First-principles data

AlHfF7 (aluminum hafnium fluoride) (P21/c) by r2SCAN+rVV10 → net magnetic moment 0.00 μB/formula unit
Ba2Co2O5 (barium cobalt oxide) (Pmn21) by r2SCAN+U → net magnetic moment 0.00 μB/formula unit
NiSc2SbO6 (P-31m) by r2SCAN+U+rVV10 → net magnetic moment 0.00 μB/formula unit
Nb7In2C6 (niobium indium carbide) (R-3m) by r2SCAN → net magnetic moment 0.00 μB/formula unit
YMn2SnSi (I4mm) by PBEsol (remark: not the ground state) → net magnetic moment 4.0 μB/formula unit
CoAl3 (R-3m) by r2SCAN (remark: another spin order may be lower) → net magnetic moment 0.85 μB/formula unit
K2ReI2Br4 (C2/m) by r2SCAN+rVV10 → net magnetic moment 0.00 μB/formula unit
K2CaF4 (potassium calcium fluoride) (Pbam) by r2SCAN+rVV10 → net magnetic moment 0.00 μB/formula unit
Ba4Cd3O4S3 (P63mc) by r2SCAN → net magnetic moment 0.00 μB/formula unit
IrAs3 (Im-3) by r2SCAN → net magnetic moment 0.00 μB/formula unit
Cr4V2O13 (Fmmm) by r2SCAN (remark: another spin order may be lower) → net magnetic moment 8.00 μB/formula unit
SrLa4O7 (strontium lanthanum oxide) (C2/m) by HSE06 → net magnetic moment 0.00 μB/formula unit
NaInO2 (P63/mmc) by r2SCAN → net magnetic moment 0.00 μB/formula unit
LaNi5As2 (Immm) by r2SCAN → net magnetic moment 1.58 μB/formula unit
NiCrP (nickel chromium phosphide) (P-62m) by PBE → net magnetic moment 1.18 μB/formula unit
Na3InGa2O6 (sodium indium gallium oxide) (C2/m) by r2SCAN+rVV10 → net magnetic moment 0.00 μB/formula unit
CoCrO4 (cobalt chromium oxide) (I-4) by r2SCAN+U → net magnetic moment 0.00 μB/formula unit
MnFe2Ni (P4mm) by HISS (remark: another spin order may be lower) → net magnetic moment 10.00 μB/formula unit
SrRuO3 (strontium ruthenium oxide) (I4/mcm) by PBE → net magnetic moment 1.89 μB/formula unit
ZnFeAl2Te6 (zinc iron aluminum telluride) (R-3m) by r2SCAN+rVV10 → net magnetic moment 0.00 μB/formula unit
ReCl6 (rhenium chloride) (R-3) by LDA → net magnetic moment 0.00 μB/formula unit
Na-Zn compound Na2Zn17 (R-3m) by PBEsol → net magnetic moment 0.00 μB/formula unit
Ta-Ni-Zn compound Ta4Ni3Zn (Fm-3m) by r2SCAN → net magnetic moment 0.00 μB/formula unit
ScTi3Se6S2 (P-3m1) by r2SCAN+rVV10 → net magnetic moment 0.00 μB/formula unit